BiO(NO3) [Aem2] by r2SCAN and r2SCAN+rVV10 -> ion-clamped dielectric constant 4.05, lattice contribution to the static dielectric constant 14.3, refraction index 2.01, Δn 0.181, optical reflectivity at photon energies below E_g 0.113, electronic polarisability 9.42 Å³ per formula unit
aluminate sodalite Al6Cd4O12Te by HSE06 hybrid DFT -> ion-clamped dielectric constant 3.15, refraction index 1.77, Δn 0.000, optical reflectivity at photon energies below E_g 0.078, electronic polarisability 36.0 Å³ per formula unit
Li3N2H16B3 [P2_1, monoclinic] by r2SCAN meta-GGA (remark: has imaginary modes) -> ion-clamped dielectric constant 2.42, refraction index 1.56, Δn 0.020, optical reflectivity at photon energies below E_g 0.047, electronic polarisability 15.1 Å³ per formula unit, max. polar LO freq. 3495 1/cm
Zn3O9S2 [Cmcm, orthorhombic] by r2SCAN meta-GGA (remark: has imaginary modes) -> ion-clamped dielectric constant 2.80, refraction index 1.67, Δn 0.020, optical reflectivity at photon energies below E_g 0.064, electronic polarisability 15.5 Å³ per formula unit, max. polar LO freq. 1290 1/cm
NSe2 [P1] by r2SCAN and r2SCAN+rVV10 -> ion-clamped dielectric constant 5.18, lattice contribution to the static dielectric constant 0.18, refraction index 2.28, Δn 1.067, optical reflectivity at photon energies below E_g 0.152, electronic polarisability 11.7 Å³ per formula unit
ZnFeGaO4 [Imma] by r2SCAN+U and HSE06 -> ion-clamped dielectric constant 4.19, lattice contribution to the static dielectric constant 8.31, refraction index 2.05, Δn 0.061, optical reflectivity at photon energies below E_g 0.118, electronic polarisability 9.09 Å³ per formula unit
cesium uranium oxide (Cs2UO4) [I4/mmm, tetragonal] by r2SCAN meta-GGA -> ion-clamped dielectric constant 3.80, lattice contribution to the static dielectric constant 8.15, refraction index 1.95, Δn 0.205, optical reflectivity at photon energies below E_g 0.104, electronic polarisability 16.7 Å³ per formula unit
strontium calcium palladium oxide (Sr7CaPd2O12) [R32, rhombohedral] by HSE06 hybrid DFT -> ion-clamped dielectric constant 4.25, refraction index 2.06, Δn 0.060, optical reflectivity at photon energies below E_g 0.120, electronic polarisability 39.6 Å³ per formula unit
rubidium scandium sulfide (RbScS2) [R-3m, rhombohedral] by r2SCAN meta-GGA -> ion-clamped dielectric constant 5.11, lattice contribution to the static dielectric constant 8.04, refraction index 2.26, Δn 0.311, optical reflectivity at photon energies below E_g 0.149, electronic polarisability 13.4 Å³ per formula unit
lutetium copper sulfide (LuCuS2) [Pnma, orthorhombic] by r2SCAN meta-GGA -> ion-clamped dielectric constant 7.19, lattice contribution to the static dielectric constant 7.17, refraction index 2.68, Δn 0.170, optical reflectivity at photon energies below E_g 0.209, electronic polarisability 12.7 Å³ per formula unit
edgarbaileyite (Hg6Si2O7) by HSE06 hybrid DFT -> ion-clamped dielectric constant 4.92, refraction index 2.22, Δn 0.427, optical reflectivity at photon energies below E_g 0.143, electronic polarisability 34.6 Å³ per formula unit; vs measured: refractive index 2.58 (at 589 nm, greatest principal value)
Mn3Sb4N4H10O2S8 [P-1, triclinic] by r2SCAN+rVV10 and PBEsol+U -> ion-clamped dielectric constant 6.62, lattice contribution to the static dielectric constant 7.64, refraction index 2.57, Δn 0.431, optical reflectivity at photon energies below E_g 0.194, electronic polarisability 71.3 Å³ per formula unit
calcium indium antimonide (Ca5In2Sb6) [Pbam, orthorhombic] by r2SCAN and r2SCAN+rVV10 -> ion-clamped dielectric constant 12.9, lattice contribution to the static dielectric constant 6.70, refraction index 3.59, Δn 0.367, optical reflectivity at photon energies below E_g 0.319, electronic polarisability 74.9 Å³ per formula unit
MnTiSb2O8 [Cmmm] by HSE06 hybrid DFT -> ion-clamped dielectric constant 4.59, refraction index 2.14, Δn 0.169, optical reflectivity at photon energies below E_g 0.132, electronic polarisability 17.9 Å³ per formula unit
thortveitite-type Ca2As2O7 by HSE06 hybrid DFT -> ion-clamped dielectric constant 2.75, lowest zone-center optical phonon frequency -23 1/cm, highest zone-centre vibrational frequency including the LO shift 1010 1/cm
CaB2S4 [Cccm, orthorhombic] by r2SCAN meta-GGA -> ion-clamped dielectric constant 4.98, lattice contribution to the static dielectric constant 3.75, refraction index 2.23, Δn 0.218, optical reflectivity at photon energies below E_g 0.145, electronic polarisability 17.2 Å³ per formula unit